{"compound": "orthorhombic MnFePtPd", "space_group": "Cmmm", "method": "DFT (PBEsol)", "cell volume V (16 atoms) [Å³]": 220.5}
{"compound": "LiPt2Cu2", "space_group": "R-3m", "method": "r2SCAN meta-GGA", "cell volume (hexagonal axes) [Å³]": 199.3, "number of atoms in the cell": 15, "volume per atom [Å³]": 13.29}
{"compound": "tetragonal dimanganese nitride (Mn₂N)", "space_group": "P4₂/mnm", "method": "r2SCAN meta-GGA", "unit cell volume (Z = 2) [Å³]": 68.28}
{"compound": "orthorhombic BaCa₂S₃", "space_group": "Immm", "method": "DFT (PBEsol)", "cell volume V (Z = 2) [Å³]": 318.6, "volume per atom [Å³]": 26.55}
{"compound": "orthorhombic CsTiOSe", "space_group": "Pmm2", "method": "DFT (PBE)", "unit cell volume (Z = 1) [Å³]": 110.2}
{"compound": "tetragonal Sc₂InAlN₄", "space_group": "P4/mmm", "method": "DFT (PBEsol)", "volume of the unit cell [Å³]": 87.91, "number of formula units Z": 1}
{"compound": "orthorhombic NbNiSi", "space_group": "Pnma", "method": "SevenNet-l3i5 (machine-learned potential)", "unit cell volume [Å³]": 163.8, "number of formula units Z": 4, "volume per atom [Å³]": 13.65}
{"compound": "delafossite LuAgO₂", "method": "DFT (PBEsol)", "unit-cell volume (hexagonal axes, Z = 3) [Å³]": 184.9}
{"compound": "cubic AgTcO₃", "space_group": "Pm-3m", "method": "r2SCAN meta-GGA", "unit cell volume (Z = 1) [Å³]": 57.25}
{"compound": "monoclinic LiCeSn₂Br₈", "space_group": "P2/m", "method": "r2SCAN+U", "volume of the unit cell [Å³]": 410.4, "number of formula units Z": 1}
{"compound": "monoclinic SrTiV₂O₈", "space_group": "C2/m", "method": "r2SCAN meta-GGA", "unit cell volume [Å³]": 344.6, "number of formula units Z": 2, "volume per atom [Å³]": 14.36}
{"compound": "monoclinic RuNi", "space_group": "C2/m", "method": "SevenNet-0 (machine-learned potential)", "unit cell volume [Å³]": 99.41, "number of atoms in the cell": 8}
{"compound": "tetragonal MgHfN₂", "space_group": "I-42d", "method": "r2SCAN meta-GGA", "volume of the conventional unit cell (16 atoms) [Å³]": 224.4, "volume per atom [Å³]": 14.02}
{"compound": "hexagonal InBC", "space_group": "P6₃/mmc", "method": "DFT (PBEsol)", "volume of the conventional unit cell (Z = 2) [Å³]": 71.71}
{"compound": "Ge2ZnO3", "space_group": "C2/m", "method": "r2SCAN meta-GGA", "cell volume (Z = 4) [Å³]": 327.2}
{"compound": "monoclinic AgCdInSe₃", "space_group": "Cc", "method": "r2SCAN meta-GGA", "unit-cell volume [Å³]": 681.3, "number of atoms in the cell": 24, "volume per atom [Å³]": 28.39}